According to r²SCAN+rVV10, In2SbTe (P4/mmm) has a states at the Fermi level per eV per atom of its element (In 5s) of 0.15, a states at the Fermi level per eV per atom of its element (In 5p) of 0.14, a states at the Fermi level per eV per atom of its element (Sb 5s) of 0.021, a states at the Fermi level per eV per atom of its element (Sb 5p) of 0.40, a states at the Fermi level per eV per atom of its element (Te 5s) of 0.015 and a states at the Fermi level per eV per atom of its element (Te 5p) of 0.17.
At the DFT (r2SCAN) level, AlHfSc6 (P4/mmm) shows a states at the Fermi level per eV per atom of its element (Sc 3d) of 0.95, a states at the Fermi level per eV per atom of its element (Hf 5d) of 1.09 and a states at the Fermi level per eV per atom of its element (Al 3p) of 0.25.
According to r²SCAN+rVV10, Sr2N (R-3m) has a states at the Fermi level per eV per atom of its element (Sr 4d) of 0.25 and a states at the Fermi level per eV per atom of its element (N 2p) of 0.11.
At the DFT (r2SCAN) level, Au3Ca2Sr (Cmmm) shows a states at the Fermi level per eV per atom of its element (Sr 4d) of 0.84, a states at the Fermi level per eV per atom of its element (Ca 3d) of 0.67 and a states at the Fermi level per eV per atom of its element (Au 5d) of 0.049.
At the DFT (r2SCAN) level, Ni3Rh3Ti2 (Pmmm) shows a states at the Fermi level per eV per atom of its element (Ti 3d) of 0.29, a states at the Fermi level per eV per atom of its element (Ni 3d) of 0.42 and a states at the Fermi level per eV per atom of its element (Rh 4d) of 0.42.
At the DFT (r2SCAN) level, Mo6Nb2W (C2/m) shows a states at the Fermi level per eV per atom of its element (Nb 4d) of 0.43, a states at the Fermi level per eV per atom of its element (W 5d) of 0.32 and a states at the Fermi level per eV per atom of its element (Mo 4d) of 0.40.
According to DFT (r2SCAN), LaNi4Sr (F-43m) has a states at the Fermi level per eV per atom of its element (Sr 4d) of 0.28, a states at the Fermi level per eV per atom of its element (La 5d) of 0.55, a states at the Fermi level per eV per atom of its element (La 4f) of 0.053 and a states at the Fermi level per eV per atom of its element (Ni 3d) of 0.77.
According to DFT (r2SCAN), Nb2RuZn3 (P63/mmc) has a states at the Fermi level per eV per atom of its element (Nb 4d) of 1.07, a states at the Fermi level per eV per atom of its element (Ru 4d) of 1.06 and a states at the Fermi level per eV per atom of its element (Zn 3d) of 0.025.